Calculated properties

Task: estimate the HSE result for electrons in LiHoS2 (space group R-3m).
Answer: maximum S²σ/τ at 300 K 11 ×10¹⁰ W/(m K² s), maximum S²σ/τ at 600 K 31 ×10¹⁰ W/(m K² s) and maximum S²σ/τ at 900 K 55 ×10¹⁰ W/(m K² s)

Q: What does r2SCAN+SOC give for n-type carriers in Te2SO7 (space group Pmn2_1)?
A: The maximum S²σ/τ at 300 K is 10 ×10¹⁰ W/(m K² s), the maximum S²σ/τ at 600 K is 15 ×10¹⁰ W/(m K² s) and the maximum S²σ/τ at 900 K is 17 ×10¹⁰ W/(m K² s).

Task: estimate the r2SCAN+SOC result for positive charge carriers (holes) in intermetallic ZrIrBi (space group F-43m) (remark: The undoped crystal's own electrons and holes change the coefficient by 10 μV/K or more up to 10¹⁸ per cm³ at 600 K and up to 10¹⁹ at 900 K, and the second set's often at heavier doping and lower temperature too. Those values, of which some even have their sign reversed, hang on the gap, and on giving electrons and holes the same relaxation time. HSE06 gives these bands a gap of 0.77 eV).
Answer: peak relaxation-time-normalized power factor at 300 K with S at least 100 μV K⁻¹ in absolute value 6.7 ×10¹⁰ W/(m K² s)

Q: What does HSE06+SOC give for n-type carriers in SrCaGeS4 (space group P2_1/m)?
A: The maximum S²σ/τ at 300 K is 10 ×10¹⁰ W/(m K² s), the maximum S²σ/τ at 600 K is 25 ×10¹⁰ W/(m K² s) and the maximum S²σ/τ at 900 K is 38 ×10¹⁰ W/(m K² s).

Q: What does HSE06+SOC give for positive charge carriers (holes) in LiSi2N3 (space group Cmc2_1)?
A: The maximum S²σ/τ at 300 K is 20 ×10¹⁰ W/(m K² s), the maximum S²σ/τ at 600 K is 44 ×10¹⁰ W/(m K² s) and the maximum S²σ/τ at 900 K is 62 ×10¹⁰ W/(m K² s).

Q: What does r2SCAN+SOC give for n-type carriers in CuGaTeS (space group Cc)?
A: The peak relaxation-time-normalized power factor at 300 K with S at least 100 μV K⁻¹ in absolute value is 1.4 ×10¹⁰ W/(m K² s) and the peak relaxation-time-normalized power factor at 600 K with S at least 100 μV K⁻¹ in absolute value is 21 ×10¹⁰ W/(m K² s).

Q: What does HSE06+SOC give for n-type carriers in Ba2MgO3 (barium magnesium oxide) (space group C2/c)?
A: The maximum S²σ/τ at 300 K is 12 ×10¹⁰ W/(m K² s), the maximum S²σ/τ at 600 K is 27 ×10¹⁰ W/(m K² s) and the maximum S²σ/τ at 900 K is 43 ×10¹⁰ W/(m K² s).

Task: estimate the r2SCAN+SOC result for n-type carriers in barium zinc orthosilicate (BaZnSiO4) (space group P6_3).
Answer: maximum S²σ/τ at 300 K 2.8 ×10¹⁰ W/(m K² s), maximum S²σ/τ at 600 K 8.8 ×10¹⁰ W/(m K² s) and maximum S²σ/τ at 900 K 16 ×10¹⁰ W/(m K² s)

Task: estimate the HSE06+SOC result for positive charge carriers (holes) in Cu2HgSiTe2Se2 (space group C2).
Answer: peak relaxation-time-normalized power factor at 300 K with S at least 100 μV K⁻¹ in absolute value 3.1 ×10¹⁰ W/(m K² s) and peak relaxation-time-normalized power factor at 600 K with S at least 100 μV K⁻¹ in absolute value 24 ×10¹⁰ W/(m K² s)

Task: estimate the HSE06+SOC result for n-type carriers in BiCuSF2 (space group Cmcm).
Answer: peak relaxation-time-normalized power factor at 300 K with S at least 100 μV K⁻¹ in absolute value 3.9 ×10¹⁰ W/(m K² s) and peak relaxation-time-normalized power factor at 600 K with S at least 100 μV K⁻¹ in absolute value 15 ×10¹⁰ W/(m K² s)

Q: What does HSE06+SOC give for positive charge carriers (holes) in BaGa4O7 (barium gallium oxide) (space group C2/c)?
A: The maximum S²σ/τ at 300 K is 12 ×10¹⁰ W/(m K² s), the maximum S²σ/τ at 600 K is 16 ×10¹⁰ W/(m K² s) and the maximum S²σ/τ at 900 K is 19 ×10¹⁰ W/(m K² s).

Task: estimate the r2SCAN+SOC result for holes in sulvanite Cu3NbTe4 (space group P-43m) (remark: The undoped crystal's own electrons and holes change the coefficient by 10 μV/K or more up to 10¹⁸ per cm³ at 900 K, and the second set's often at heavier doping and lower temperature too. Those values hang on the gap, and on giving electrons and holes the same relaxation time. r2SCAN usually makes a gap too narrow. HSE06 gives these bands a gap of 1.41 eV).
Answer: peak relaxation-time-normalized power factor at 300 K with S at least 100 μV K⁻¹ in absolute value 5.5 ×10¹⁰ W/(m K² s) and peak relaxation-time-normalized power factor at 600 K with S at least 100 μV K⁻¹ in absolute value 20 ×10¹⁰ W/(m K² s)

Task: estimate the HSE06+SOC result for n-type carriers in monoclinic LiYO2.
Answer: maximum S²σ/τ at 300 K 2.9 ×10¹⁰ W/(m K² s), maximum S²σ/τ at 600 K 8.1 ×10¹⁰ W/(m K² s) and maximum S²σ/τ at 900 K 14 ×10¹⁰ W/(m K² s)

Q: What does HSE06+SOC give for n-type carriers in Bi2TeS2 (space group R3m)?
A: The maximum S²σ/τ at 300 K is 1.9 ×10¹⁰ W/(m K² s), the maximum S²σ/τ at 600 K is 6.3 ×10¹⁰ W/(m K² s) and the maximum S²σ/τ at 900 K is 12 ×10¹⁰ W/(m K² s).

Q: What does HSE06+SOC give for positive charge carriers (holes) in Cu4TiSe4 (copper titanium selenide) (space group I-42m)?
A: The peak relaxation-time-normalized power factor at 300 K with S at least 100 μV K⁻¹ in absolute value is 16 ×10¹⁰ W/(m K² s).

Task: estimate the r2SCAN+SOC result for positive charge carriers (holes) in Ba2HfSnO6 (barium hafnium tin oxide) (space group Fm-3m).
Answer: maximum S²σ/τ at 300 K 35 ×10¹⁰ W/(m K² s), maximum S²σ/τ at 600 K 59 ×10¹⁰ W/(m K² s) and maximum S²σ/τ at 900 K 71 ×10¹⁰ W/(m K² s)

Task: estimate the HSE06+SOC result for electrons in HgC4N2H4Br2 (space group C2/m).
Answer: maximum S²σ/τ at 300 K 5.1 ×10¹⁰ W/(m K² s), maximum S²σ/τ at 600 K 11 ×10¹⁰ W/(m K² s) and maximum S²σ/τ at 900 K 15 ×10¹⁰ W/(m K² s)

Q: What does HSE06+SOC give for electrons in TlBSe3 (space group Cc)?
A: The maximum S²σ/τ at 300 K is 6.1 ×10¹⁰ W/(m K² s), the maximum S²σ/τ at 600 K is 18 ×10¹⁰ W/(m K² s) and the maximum S²σ/τ at 900 K is 29 ×10¹⁰ W/(m K² s).

Task: estimate the r2SCAN+SOC result for n-type carriers in Sn3Se2S2 (space group C2/m) (remark: The undoped crystal's own electrons and holes change the coefficient by 10 μV/K or more up to 10¹⁸ per cm³ at 600 K and up to 10¹⁹ at 900 K, and the second set's often at heavier doping and lower temperature too. Those values hang on the gap, and on giving electrons and holes the same relaxation time. r2SCAN usually makes a gap too narrow. HSE06 gives these bands a gap of 0.94 eV).
Answer: maximum S²σ/τ at 300 K 7.9 ×10¹⁰ W/(m K² s), maximum S²σ/τ at 600 K 22 ×10¹⁰ W/(m K² s) and maximum S²σ/τ at 900 K 36 ×10¹⁰ W/(m K² s)

Task: estimate the r2SCAN+SOC result for holes in Tl2BeF4 (space group Pnma) (remark: The holes are so heavy that they may hop rather than move in bands, which the calculation assumes).
Answer: maximum S²σ/τ at 300 K 13 ×10¹⁰ W/(m K² s), maximum S²σ/τ at 600 K 14 ×10¹⁰ W/(m K² s) and maximum S²σ/τ at 900 K 14 ×10¹⁰ W/(m K² s)

Task: estimate the HSE06+SOC result for positive charge carriers (holes) in pyrite-type MgSe2.
Answer: maximum S²σ/τ at 300 K 23 ×10¹⁰ W/(m K² s), maximum S²σ/τ at 600 K 47 ×10¹⁰ W/(m K² s) and maximum S²σ/τ at 900 K 65 ×10¹⁰ W/(m K² s)

Task: estimate the r2SCAN+SOC result for electrons in ZrTi2Ni2Pd2As4 (space group Pm) (remark: The undoped crystal's own electrons and holes change the coefficient by 10 μV/K or more up to 10²¹ per cm³ at 300 K, up to 10²¹ at 600 K and up to 10²¹ at 900 K, and the second set's often at heavier doping and lower temperature too. Those values hang on the overlap, and on giving electrons and holes the same relaxation time. r2SCAN can close a real gap).
Answer: maximum S²σ/τ at 300 K 6.0 ×10¹⁰ W/(m K² s), maximum S²σ/τ at 600 K 7.5 ×10¹⁰ W/(m K² s) and maximum S²σ/τ at 900 K 3.4 ×10¹⁰ W/(m K² s)

Q: What does HSE06+SOC give for n-type carriers in LaInS3 (lanthanum indium sulfide) (space group Pnma)?
A: The maximum S²σ/τ at 300 K is 6.8 ×10¹⁰ W/(m K² s), the maximum S²σ/τ at 600 K is 17 ×10¹⁰ W/(m K² s) and the maximum S²σ/τ at 900 K is 24 ×10¹⁰ W/(m K² s).

Task: estimate the HSE06+SOC result for positive charge carriers (holes) in SrZnTeO5 (space group C2/c).
Answer: maximum S²σ/τ at 300 K 23 ×10¹⁰ W/(m K² s), maximum S²σ/τ at 600 K 34 ×10¹⁰ W/(m K² s) and maximum S²σ/τ at 900 K 35 ×10¹⁰ W/(m K² s)

Task: estimate the HSE06+SOC result for holes in scheelite-type LuVO4 (space group I41/a).
Answer: maximum S²σ/τ at 300 K 22 ×10¹⁰ W/(m K² s), maximum S²σ/τ at 600 K 39 ×10¹⁰ W/(m K² s) and maximum S²σ/τ at 900 K 43 ×10¹⁰ W/(m K² s)

Q: What does r2SCAN+SOC give for electrons in Cs(NH3)NH2 (space group Pnma)?
A: The maximum S²σ/τ at 300 K is 2.7 ×10¹⁰ W/(m K² s), the maximum S²σ/τ at 600 K is 7.5 ×10¹⁰ W/(m K² s) and the maximum S²σ/τ at 900 K is 14 ×10¹⁰ W/(m K² s).

Q: What does HSE06+SOC give for positive charge carriers (holes) in AgTiVO5 (silver titanium vanadium oxide) (space group C2/c) (remark: The holes are so heavy that they may hop rather than move in bands, which the calculation assumes)?
A: The maximum S²σ/τ at 300 K is 15 ×10¹⁰ W/(m K² s), the maximum S²σ/τ at 600 K is 16 ×10¹⁰ W/(m K² s) and the maximum S²σ/τ at 900 K is 15 ×10¹⁰ W/(m K² s).

Q: What does r2SCAN+SOC give for electrons in La5YN6 (space group C2/m) (remark: The undoped crystal's own electrons and holes change the coefficient by 10 μV/K or more up to 10¹⁸ per cm³ at 300 K, up to 10¹⁹ at 600 K and up to 10²⁰ at 900 K, and the second set's often at heavier doping and lower temperature too. Those values hang on the gap, and on giving electrons and holes the same relaxation time. r2SCAN usually makes a gap too narrow. HSE06 gives these bands a gap of 0.74 eV)?
A: The maximum S²σ/τ at 300 K is 9.1 ×10¹⁰ W/(m K² s), the maximum S²σ/τ at 600 K is 24 ×10¹⁰ W/(m K² s) and the maximum S²σ/τ at 900 K is 41 ×10¹⁰ W/(m K² s).

Q: What does HSE06+SOC give for n-type carriers in Mg2Ge2As3P (space group C2)?
A: The maximum S²σ/τ at 300 K is 23 ×10¹⁰ W/(m K² s), the maximum S²σ/τ at 600 K is 66 ×10¹⁰ W/(m K² s) and the maximum S²σ/τ at 900 K is 100 ×10¹⁰ W/(m K² s).

Task: estimate the r2SCAN+SOC result for n-type carriers in SrYAgTe2S (space group Cmcm) (remark: The undoped crystal's own electrons and holes change the coefficient by 10 μV/K or more up to 10¹⁸ per cm³ at 900 K, and the second set's often at heavier doping and lower temperature too. Those values hang on the gap, and on giving electrons and holes the same relaxation time. r2SCAN usually makes a gap too narrow. HSE06 gives these bands a gap of 1.39 eV).
Answer: maximum S²σ/τ at 300 K 3.4 ×10¹⁰ W/(m K² s), maximum S²σ/τ at 600 K 10 ×10¹⁰ W/(m K² s) and maximum S²σ/τ at 900 K 20 ×10¹⁰ W/(m K² s)

Task: estimate the HSE06+SOC result for positive charge carriers (holes) in Li5ReN4 (lithium rhenium nitride) (space group Pmmn).
Answer: maximum S²σ/τ at 300 K 20 ×10¹⁰ W/(m K² s), maximum S²σ/τ at 600 K 35 ×10¹⁰ W/(m K² s) and maximum S²σ/τ at 900 K 40 ×10¹⁰ W/(m K² s)

Task: estimate the r2SCAN+SOC result for holes in Y2Ti2O7 (space group Cmc21) (remark: The holes are so heavy that they may hop rather than move in bands, which the calculation assumes).
Answer: maximum S²σ/τ at 300 K 13 ×10¹⁰ W/(m K² s), maximum S²σ/τ at 600 K 13 ×10¹⁰ W/(m K² s) and maximum S²σ/τ at 900 K 12 ×10¹⁰ W/(m K² s)